Task: estimate the r²SCAN result for Fe₄Ge (space group P1̄).
Answer: elastic modulus c45 13.7 GPa, elastic modulus c46 -22.3 GPa and elastic modulus c56 -7.5 GPa

Q: What does r²SCAN+rVV10 give for BiSbTe₃ (space group R3m)?
A: The elastic modulus c11 is 73.2 GPa, the elastic modulus c12 is 18.9 GPa, the elastic modulus c13 is 18.5 GPa, the elastic modulus c33 is 32.5 GPa, the elastic modulus c44 is 20.1 GPa and the elastic modulus c14 is -10.5 GPa.

Task: estimate the r²SCAN+rVV10 result for Mn₄Na₃Te₆ (space group C2/m).
Answer: elastic modulus c44 12.0 GPa, elastic modulus c55 14.0 GPa, elastic modulus c66 8.1 GPa, elastic modulus c15 3.5 GPa, elastic modulus c25 -3.9 GPa and elastic modulus c35 -0.7 GPa

Q: What does r²SCAN give for Au₆Ni (space group C2/m) (remark: elastically unstable)?
A: The elastic modulus c46 is 17.6 GPa.

Q: What does r²SCAN give for Ga₂Ag₂Mg₃ (space group Immm)?
A: The elastic modulus c44 is 40.3 GPa, the elastic modulus c55 is 14.5 GPa and the elastic modulus c66 is 21.4 GPa.

Task: estimate the r²SCAN+rVV10 result for C₄H₇KO₆ (space group Cc).
Answer: elastic modulus c44 9.6 GPa, elastic modulus c55 16.2 GPa, elastic modulus c66 8.6 GPa, elastic modulus c15 -1.7 GPa, elastic modulus c25 -0.3 GPa and elastic modulus c35 -21.2 GPa

Q: What does r²SCAN give for AgSrGe (space group Imm2)?
A: The elastic modulus c11 is 120 GPa, the elastic modulus c12 is 27.1 GPa, the elastic modulus c13 is 37.2 GPa, the elastic modulus c22 is 74.7 GPa, the elastic modulus c23 is 32.4 GPa and the elastic modulus c33 is 98.8 GPa.

Task: estimate the r²SCAN+rVV10 result for Sr₄PS₂ (space group Cmcm).
Answer: elastic modulus c44 19.2 GPa, elastic modulus c55 27.1 GPa and elastic modulus c66 38.4 GPa